Computed values

Hf2N2S (P63/mmc) was studied in PET-OMAD-S (machine-learned potential), where its unit cell volume equals 138.9 Å³, its number of formula units Z equals 2 and its volume per atom equals 13.89 Å³.